the scandium gallium oxide ScGaO3 [No. 12] (temperature: 300) was studied in r²SCAN, where its lattice thermal conductivity in its best direction at 300 K by the Boltzmann equation in r2SCAN equals 32.87 W/(m K), its mean lattice thermal conductivity with one isotope of each element at 300 K by the Boltzmann equation in r2SCAN equals 22.70 W/(m K), its share of the heat-carrying phonons' scattering that is by four-phonon collisions at 300 K by the Boltzmann equation in r2SCAN equals 3.7 %, its free path beyond which half of the heat is carried at 300 K by the Boltzmann equation in r2SCAN equals 68.6 nm, its lattice thermal conductivity along a at 300 K by the Boltzmann equation in r2SCAN equals 16.18 W/(m K) and its lattice thermal conductivity along b at 300 K by the Boltzmann equation in r2SCAN equals 32.87 W/(m K).
Within r²SCAN, the magnesium beryllium oxide MgBe2O3 [No. 62] is found to have a lattice thermal conductivity in its best direction at 300 K by the Boltzmann equation in r2SCAN of 35.46 W/(m K).
Within r²SCAN, MgZn7O8 [P3m1] is found to have a lattice thermal conductivity in its best direction at 300 K by the Boltzmann equation in r2SCAN of 32.10 W/(m K).
Ce2Ta3Nb3Se6S6 [No. 189] (temperature: 300) was studied in r²SCAN (remark: without scattering by spins), where its lattice thermal conductivity in its best direction at 300 K by the Boltzmann equation in r2SCAN equals 8.46 W/(m K), its mean lattice thermal conductivity with one isotope of each element at 300 K by the Boltzmann equation in r2SCAN equals 6.39 W/(m K), its lattice thermal conductivity along a at 300 K by the Boltzmann equation in r2SCAN equals 8.46 W/(m K), its lattice thermal conductivity along b at 300 K by the Boltzmann equation in r2SCAN equals 8.46 W/(m K) and its lattice thermal conductivity along c at 300 K by the Boltzmann equation in r2SCAN equals 1.93 W/(m K).
Within r²SCAN, the yttrium indium sulfide Y3InS6 [No. 58] is found to have a lattice thermal conductivity in its best direction at 300 K by the Boltzmann equation in r2SCAN of 2.67 W/(m K).
Within r2SCAN+rVV10, NiAs-type MgSe is found to have a lattice thermal conductivity in its best direction at 300 K by the Boltzmann equation in r2SCAN of 6.78 W/(m K).
the titanium tin oxide TiSn9O20 [No. 12] was studied in r²SCAN, where its lattice thermal conductivity in its best direction at 300 K by the Boltzmann equation in r2SCAN equals 28.03 W/(m K) and its rise in the lattice thermal conductivity in r2SCAN at 300 K with one isotope of each element equals 2.95 %.
Hf2N2Se [No. 164] was studied in r²SCAN, where its lattice thermal conductivity in its best direction at 300 K by the Boltzmann equation in r2SCAN equals 18.90 W/(m K).
the calcium zinc selenide Ca2ZnSe3 [No. 9] was studied in r2SCAN+rVV10, where its lattice thermal conductivity in its best direction at 300 K by the Boltzmann equation in r2SCAN equals 2.13 W/(m K).
Ag2MgGeS4 [No. 7] (temperature: 300) was studied in r²SCAN, where its lattice thermal conductivity in its best direction at 300 K by the Boltzmann equation in r2SCAN equals 0.64 W/(m K), its mean lattice thermal conductivity with one isotope of each element at 300 K by the Boltzmann equation in r2SCAN equals 0.59 W/(m K), its share of the heat-carrying phonons' scattering that is by four-phonon collisions at 300 K by the Boltzmann equation in r2SCAN equals 25.8 %, its free path beyond which half of the heat is carried at 300 K by the Boltzmann equation in r2SCAN equals 16.8 nm, its lattice thermal conductivity along a at 300 K by the Boltzmann equation in r2SCAN equals 0.63 W/(m K) and its lattice thermal conductivity along b at 300 K by the Boltzmann equation in r2SCAN equals 0.54 W/(m K).
Within r²SCAN, β-Ge3N4 [No. 176] is found to have a lattice thermal conductivity in its best direction at 300 K by the Boltzmann equation in r2SCAN of 104.31 W/(m K).
MgAl2GeN4 [No. 31] (temperature: 300) was studied in r²SCAN, where its lattice thermal conductivity in its best direction at 300 K by the Boltzmann equation in r2SCAN equals 93.88 W/(m K), its mean lattice thermal conductivity with one isotope of each element at 300 K by the Boltzmann equation in r2SCAN equals 98.97 W/(m K), its share of the heat-carrying phonons' scattering that is by four-phonon collisions at 300 K by the Boltzmann equation in r2SCAN equals 1.6 %, its free path beyond which half of the heat is carried at 300 K by the Boltzmann equation in r2SCAN equals 368.2 nm, its lattice thermal conductivity along a at 300 K by the Boltzmann equation in r2SCAN equals 91.42 W/(m K) and its lattice thermal conductivity along b at 300 K by the Boltzmann equation in r2SCAN equals 85.24 W/(m K).